DFT results

- FeNi5 (Cmmm): PBEsol unit cell volume 126.1 Å³, number of formula units Z 2, volume per atom 10.51 Å³
- W2NCl9 (P21/c): r2SCAN+rVV10 volume of the unit cell (Z = 4) 1183 Å³
- Cd5S3Se2 (Cm): Stillinger-Weber (force field) unit cell volume (20 atoms) 518.8 Å³
- Rb$_{2}$TcBr$_{6}$ (Fm$\bar{3}$m, #225): r2SCAN+rVV10 conventional cell volume (Z = 4) 1128 Å³